- BiSbSe2Te [R3m]: PBE+D3(BJ) cell volume (hexagonal axes, Z = 3) 433.3 Å³, volume per atom 28.89 Å³